Q: What does r2SCAN+rVV10 give for La5Sb4Te (space group #71)?
A: The unscreened Drude plasma frequency ħω_p is 2.73 eV, the unscreened plasma energy (minimum over polarisation directions) is 2.59 eV, the ħω of the lowest plasmon is 0.80 eV, the interband absorption edge is 1.16 eV, the width of the transparency window above the plasmon is 0.36 eV and the solar absorptivity of the opaque material is 64 %.

Task: estimate the r²SCAN result for BaYTl2 (space group P4/mmm).
Answer: net magnetic moment μ 0.00 μB/atom

Q: What does r2SCAN with spin–orbit coupling give for RuFeCa2B2 (space group #115)?
A: The MAE density is 0.68 MJ/m³, the magnetocrystalline anisotropy energy is 0.47 meV per magnetic atom, the μ₀H_a is 8.2 T, the dimensionless magnetic hardness (κ) is 4.47 and the spin-only magnetisation is 0.21 T.

Q: What does HSE06 with spin–orbit coupling give for an InAlP (81.25% In)/InGaP (75% In) heterostructure, (001) orientation, at the in-plane lattice constant of GaAs0.8125Sb0.1875?
A: The CBM of In0.75Ga0.25P relative to In0.8125Al0.1875P is -0.191 eV, the VBM of In0.8125Al0.1875P relative to In0.75Ga0.25P is -0.077 eV, the theoretical energy gap of In0.8125Al0.1875P is 1.849 eV and the theoretical energy gap of In0.75Ga0.25P is 1.582 eV.

Q: What does r2SCAN+U give for Sr2FeSnO6 (space group P4/mmm)?
A: The unscreened Drude plasma frequency ħω_p is 2.39 eV, the unscreened plasma energy (minimum over polarisation directions) is 2.14 eV, the ħω of the lowest plasmon is 1.23 eV, the interband absorption edge is 0.92 eV, the width of the transparency window above the plasmon is 0.37 eV and the solar absorptivity of the opaque material is 79 %.

Task: estimate the r²SCAN result for Al5Ru (space group #140).
Answer: volume 16.5 Å³ per atom

Task: estimate the r²SCAN result for Mo2TiC2 (space group #15).
Answer: ε″ (interband, 3 eV) 18 and ε″ (interband, 5 eV) 11

Task: estimate the r²SCAN result for a (001)-oriented Ir6SrBaNaKGe6 surface (space group #25).
Answer: surface energy γ 0.15 J/m^2

Task: estimate the BEEF-vdW result for Zr4Te5S (space group C2/m) (remark: doubtful).
Answer: electronic density of states near the Fermi level (within about 0.2 eV) 0.371 states/eV per atom

Task: estimate the r²SCAN result for LaIr2Ga3 (space group Cmcm).
Answer: stiffness matrix element C44 50.9 GPa, stiffness matrix element C55 34.9 GPa and stiffness matrix element C66 48.8 GPa

Task: estimate the r²SCAN result for SrCa3Au (space group Cm).
Answer: net magnetic moment μ 0.04 μB/atom

Q: What does r2SCAN+rVV10 give for amorphous Ga66Zn18In8Sn8 oxide (remark: a learned potential made the glass)?
A: The harmonic specific heat at 500 K is 0.546 J/(g K) and the harmonic specific heat at 600 K is 0.565 J/(g K).

Q: What does r2SCAN+rVV10 give for PdSrBa (space group #12)?
A: The 5p-projected electron count per Ba site in the occupied bands is 6.0, the centroid of the occupied Ba 5p PDOS (E_F = 0) is -14.18 eV, the 4d-projected electron count per Pd site in the occupied bands is 9.7 and the centroid of the occupied Pd 4d PDOS (E_F = 0) is -2.94 eV.

Task: estimate the r²SCAN result for Rh3Mg (space group #44).
Answer: stiffness matrix element C44 76.7 GPa, stiffness matrix element C55 94.9 GPa and stiffness matrix element C66 71.6 GPa

Q: What does r²SCAN give for Al3Ni2Lu (space group #191)?
A: The wavelength of the reflectance dip is 440 nm and the reflectance at the dip is 41 %.

Q: What does r2SCAN+rVV10 give for GaInBa2Se5 (space group #36) (at T = 300 K)?
A: The lattice thermal conductivity along the a axis within a single 100 nm grain is 1.2 W/(m·K), the grain-interior phonon thermal conductivity parallel to b at 100 nm grain size is 0.37 W/(m·K) and the c-axis lattice thermal conductivity of a single 100 nm grain is 0.57 W/(m·K).

Q: What does r²SCAN give for zinc oxide (space group #186)?
A: The effective mass of holes in the a–b plane is 1.8 m₀ and the m_h* along c is 2.5 m₀.
As measured, ZnO (wurtzite, P63mc) has a hole mass of 0.59 m_e (in the basal plane, A valence band) and a hole mass of 0.59 m_e (along c, 300 K).

Task: estimate the r2SCAN+U result for FeCd2SbO6 (space group #146).
Answer: energy above the hull (EAH) 0.0 meV atom⁻¹, theoretical density 6.69 g/cc and formation energy E_f calculated with spin–orbit coupling (SOC) -1.592 eV atom⁻¹

Task: estimate the r2SCAN+U shifted to the HSE06 gap result for iron oxyfluoride (space group #14).
Answer: refractive index for 589 nm light polarised at an angle of 11° to the a-axis 1.98, refractive index for 589 nm light polarised parallel to the b-axis 2.05 and refractive index n for 589 nm light polarised at 13° to the c axis 2.15

Task: estimate the HSE06 result for Li vacancy in Rb2Li14Pb3O14 (space group Immm) (site 16o at 0.23 0.34 0.13) (remark: further charges may be stable).
Answer: (+/0) thermodynamic transition level above the valence band edge 0.54 eV, (+/0) thermodynamic transition level below the conduction band edge 2.88 eV, (0/-) thermodynamic transition level above the valence band edge 0.89 eV and (0/-) thermodynamic transition level below the conduction band edge 2.54 eV

Task: estimate the r2SCAN+rVV10 result for DyCsSiS4 (space group #19) (remark: without LO-TO splitting).
Answer: highest Γ-point phonon frequency 572 cm^-1

Q: What does r2SCAN+rVV10 with HSE06 band edges give for P4/mbm V3B2(100) on Fm-3m GeTe(100) (remark: this method failed a lab check: a barrier's change between two metals on one substrate)?
A: The Schottky barrier to the conduction band is 0.24 eV and the Schottky barrier to the valence band is 0.04 eV.

Q: What does r²SCAN give for zirconium selenite (space group #14)?
A: The effective electron mass in the b direction is 0.84 m₀, the effective electron mass at 8° to the a* axis is 0.99 m₀ and the electron effective mass in a direction tilted 8 degrees from the c axis is 2.1 m₀.

Q: What does r²SCAN give for InBiGeO5 (space group #15)?
A: The 6s-projected electron count per Bi site in the occupied bands is 1.8, the barycentre of the filled part of the Bi 6s band referenced to the valence band edge E_v is -8.05 eV, the 6p-projected electron count per Bi site in the occupied bands is 1.3, the barycentre of the filled part of the Bi 6p band referenced to the valence band edge E_v is -3.17 eV, the 5s-projected electron count per In site in the occupied bands is 0.5 and the barycentre of the filled part of the In 5s band referenced to the valence band edge E_v is -4.91 eV.